Computed values

ordered CdSn0.5Ge0.5Br4 (space group #2) was studied in DFT-LDA, where its highest zone-centre vibration of the computed cell equals 180.9 cm⁻¹. Si4Ge2SnC (space group #8) was studied in GFN1-xTB (tight binding), where its highest zone-centre vibration of the computed cell equals 768.9 cm⁻¹. ordered Al0.25Ga0.75Sb0.75As0.25 (space group #6) was studied in r²SCAN, where its highest zone-centre vibration of the computed cell equals 335.0 cm⁻¹. Within PET-MAD-S 1.6 (machine-learned potential), Y2Rh4Ga3BC2 (space group #38) is found to have a highest zone-centre vibration of the computed cell of 1020 cm⁻¹.